Compound, Symmetry, Method, Remark, Result
Ag2CaSiSSe3, "Cm, #8", PBEsol, -, cell volume (Z = 2) 389.8 Å³
Na2TiF6, "P-31m, #162", r2SCAN, -, cell volume (9 atoms) 114.6 Å³
Sm2PaPO4, "R-3m, #166", r2SCAN, -, cell volume (hexagonal axes) 387.8 Å³; number of formula units Z 3
VRu2NbN4, "P3m1, #156", r2SCAN, -, cell volume 80.12 Å³; number of atoms in the cell 8
Fe3Co2Pd2, "R3m, #160", EAM (force field), -, cell volume (hexagonal axes) 263.2 Å³; number of atoms in the cell 21
Sc3Pd2Al2Ga2, "Pm, #6", PBEsol, -, cell volume 155.4 Å³; number of formula units Z 1
CaCd2O3, "P-3m1, #164", optPBE-vdW, -, cell volume (6 atoms) 82.99 Å³
Sr3NiO5, "Pnnm, #58", r2SCAN+U, -, cell volume (36 atoms) 496.1 Å³
CsIO3, "R3m, #160", optPBE-vdW, -, "cell volume (hexagonal axes, 15 atoms) 316.1 Å³"
CsCl-type ScAg, -, PET-OMAD-S (machine-learned potential), -, cell volume 38.63 Å³; number of atoms in the cell 2; volume per atom 19.31 Å³
AgInTe2, R-3m, r2SCAN+D4, -, "cell volume (hexagonal axes, Z = 3) 321.7 Å³"
(ClO2F)(ClF), "P1, #1", r2SCAN+rVV10, -, cell volume 102.1 Å³; number of atoms in the cell 6
AgCuNiSn, "F-43m, #216", LDA, -, cell volume (Z = 4) 229.9 Å³
WAl4, "Cm, #8", BLYP, -, cell volume 505.8 Å³; number of atoms in the cell 30
CoFe, "R-3m, #166", MEAM (force field), -, cell volume (hexagonal axes) 69.41 Å³; number of formula units Z 3
In4Ga3P3As4, "R3m, #160", HSE06, -, cell volume (hexagonal axes) 1049 Å³; number of formula units Z 3; volume per atom 24.97 Å³
La2YLuO6, Pm, MACE-MPA-0 (machine-learned potential), -, cell volume 149.2 Å³; number of atoms in the cell 10
PbRuO3Se, "Amm2, #38", SevenNet-l3i5 (machine-learned potential), doubtful: it relaxed to a cell whose proportions differ from the given one's by over 8%, cell volume (Z = 2) 198.0 Å³; volume per atom 16.50 Å³
ZrVSi2O7, "C2, #5", r2SCAN+U, -, cell volume (22 atoms) 258.3 Å³; volume per atom 11.74 Å³
YIn2S3, "P-3m1, #164", TM, -, cell volume 143.8 Å³; number of formula units Z 1
Mn4Pt4BiSb3, "P-43m, #215", r2SCAN, -, cell volume (Z = 1) 244.7 Å³
CuAl, R-3m, PBE, -, "cell volume (hexagonal axes, 6 atoms) 82.90 Å³; volume per atom 13.82 Å³"
MgCo6P4, "P-6m2, #187", HSE06, -, cell volume (Z = 1) 119.6 Å³; volume per atom 10.88 Å³
ReIn, "P6/mmm, #191", HISS, -, cell volume 120.4 Å³; number of formula units Z 3